[HSE06 + spin-orbit coupling] Cu6TaNbS8 in No. 115, conduction-band electrons: Seebeck coefficient α for a doping density of 1e+18/cm³ at 600 K = -681 uV/K, Seebeck coefficient α for a doping density of 1e+19/cm³ at 600 K = -483 uV/K, Seebeck coefficient α for a doping density of 1e+20/cm³ at 600 K = -290 uV/K, Seebeck coefficient α for a doping density of 1e+21/cm³ at 600 K = -118 uV/K
[r²SCAN + spin-orbit coupling] Ge2Sb2Se5 in No. 164, conduction-band electrons (remark: The undoped crystal's own electrons and holes change the coefficient by 10 μV/K or more up to 10¹⁹ per cm³ at 600 K and up to 10¹⁹ at 900 K, and the second set's often at heavier doping and lower temperature too. Those values, of which some even have their sign reversed, hang on the gap, and on giving electrons and holes the same relaxation time. r2SCAN usually makes a gap too narrow. HSE06 gives these bands a gap of 0.38 eV): Seebeck coefficient α for a doping density of 1e+18/cm³ at 600 K = -120 uV/K, Seebeck coefficient α for a doping density of 1e+19/cm³ at 600 K = -255 uV/K, Seebeck coefficient α for a doping density of 1e+20/cm³ at 600 K = -147 uV/K
[r²SCAN + spin-orbit coupling] Rh2MoO6 in No. 136, conduction-band electrons (remark: The undoped crystal's own electrons and holes change the coefficient by 10 μV/K or more up to 10²¹ per cm³ at 300 K, up to 10²¹ at 600 K and up to 10²¹ at 900 K, and the second set's often at heavier doping and lower temperature too. Those values, of which some even have their sign reversed, hang on the overlap, and on giving electrons and holes the same relaxation time. r2SCAN can close a real gap. HSE06 gives these bands a gap of 0.63 eV): Seebeck coefficient α for a doping density of 1e+18/cm³ at 600 K = -6 uV/K, Seebeck coefficient α for a doping density of 1e+19/cm³ at 600 K = -7 uV/K, Seebeck coefficient α for a doping density of 1e+20/cm³ at 600 K = -10 uV/K, Seebeck coefficient α for a doping density of 1e+21/cm³ at 600 K = -40 uV/K
[HSE06 + spin-orbit coupling] CaGe4O9 in No. 5, conduction-band electrons: Seebeck coefficient α for a doping density of 1e+18/cm³ at 600 K = -454 uV/K, Seebeck coefficient α for a doping density of 1e+19/cm³ at 600 K = -260 uV/K, Seebeck coefficient α for a doping density of 1e+20/cm³ at 600 K = -97 uV/K